Calculations on Ge$_3$Si [No. 115] with DFT (r2SCAN) yield an EFG V$_{zz}$ (Si) of 0.111 ×10²¹ V/m² and a (V$_{xx}$ − V$_{yy}$)/V$_{zz}$ at the Si site of 0.00.
Calculations on AlC3N3Cl6 [P-1] with r2SCAN+rVV10 yield a mean atomic volume of 20 A^3/atom.
With r2SCAN+U+rVV10 and HSE06, we obtain for VBr$_3$ [No. 2] a highest polar LO phonon frequency of 321 1/cm.
With hybrid DFT (HSE06), we obtain for Cl on O's site in alpha-V2O5 [Pmmn] (site 4e at 0.25 0.1 0.49) (remark: further charges may be stable) an emission FWHM at 300 K for hole capture in charge state 0 of 0.64 eV.